DFT-r2SCAN gives Zr2Cr4Zn3C3 (C2/c) a Cr–C nearest-neighbor distance of 1.97 Å, a Zr–C nearest-neighbor distance of 2.28 Å and a nearest-neighbour spacing d(Zn–Zn) of 2.60 Å. r²SCAN+rVV10 gives ScSe4Sr2Y (P2/m) an elastic modulus c11 of 115 GPa, an elastic modulus c12 of 31.2 GPa, an elastic modulus c13 of 46.3 GPa, an elastic modulus c22 of 115 GPa, an elastic modulus c23 of 46.9 GPa and an elastic modulus c33 of 107 GPa. r²SCAN+rVV10 gives CuRbSTe2Zr (Cmcm) a Cu-3d N(EF) per eV per Cu atom of 0.014, a Zr-4d N(EF) per eV per Zr atom of 0.079, a Te-5s N(EF) per eV per Te atom of 0.00, a Te-5p N(EF) per eV per Te atom of 0.020 and a S-3p N(EF) per eV per S atom of 0.012. DFT-r2SCAN gives the (101) surface of Zn2GeSiP4 (I-4) (ending in P over Zn, from the bulk band edges) a surface electron affinity (EA) of 4.36 eV. DFT-HSE06 predicts that HfO8P2Sr (P-3) has a computed Eg (direct) of 6.49 eV, a computed fundamental gap including spin–orbit effects of 6.36 eV and a computed min. direct gap (incl. SOC) of 6.45 eV. r²SCAN+rVV10 predicts that BeCd2Te3 (P42/mnm) has a net spin moment of 0.00 μB per atom. DFT-r2SCAN predicts that HfS5Sc2 (Cmcm) has a cell volume per atom of 23.7 Å³/atom. DFT-r2SCAN gives LaPtY2 (Cmcm) a formation energy of -0.69 eV/atom.